compound	symmetry	method	result
rhombohedral Li2CuMn3O8	R3m	GGA-PBEsol	cell volume V (hexagonal axes, 42 atoms) 400.3 Å³
monoclinic ordered Zr0.25Ti0.75N	C2/m	GFN1-xTB (tight binding)	cell volume V (16 atoms) 151.2 Å³
monoclinic InGaAl4P2Sb4	Cm	r2SCAN+SOC	cell volume V (24 atoms) 646.8 Å³
trigonal Zr3S3Se2Te	P3m1	r2SCAN+D3(BJ)+SOC	cell volume V 224.0 Å³; number of atoms in the cell 9
cubic Ac2AgHg	Fm-3m	r²SCAN	cell volume V 509.9 Å³; number of formula units Z 4; volume per atom 31.87 Å³
cubic Ca4S3Se	Pm-3m	PET-MAD-S 1.6+D3(BJ) (machine-learned potential)	cell volume V 188.0 Å³; number of formula units Z 1; volume per atom 23.50 Å³
monoclinic Mg2ZnCd3O6	Cm	PBE+D3	cell volume V 343.2 Å³; number of atoms in the cell 24
SrPbTi2O6	Fm-3m	GGA-PBE	cell volume V (Z = 4) 495.3 Å³
triclinic C8H12O4	P-1	PET-OMat-S+D3(BJ) (machine-learned potential)	cell volume V 190.7 Å³; number of atoms in the cell 24
hexagonal Gd3Pd2In3	P-62m	r²SCAN	cell volume V 191.3 Å³; number of atoms in the cell 8
orthorhombic W2Mo	Cmcm	PET-OMAD-S (machine-learned potential)	cell volume V 186.9 Å³; number of formula units Z 4
hexagonal Rb5AgTe3	P-62m	r²SCAN	cell volume V 442.9 Å³; number of formula units Z 1
rhombohedral Cd2Zn2Sn3GeO12	R3	GGA-PBE	cell volume V (hexagonal axes) 751.1 Å³; number of formula units Z 3
tetragonal Ce2Fe2O3S2	I4/mmm	r²SCAN	cell volume V (Z = 2) 276.8 Å³; volume per atom 15.38 Å³
trigonal Cs3P2I9	P-3m1	r2SCAN+rVV10	cell volume V 559.0 Å³; number of atoms in the cell 14; volume per atom 39.93 Å³
rhombohedral Ga2InN3	R3	GGA-PBEsol	cell volume V (hexagonal axes) 456.0 Å³; number of formula units Z 6; volume per atom 12.67 Å³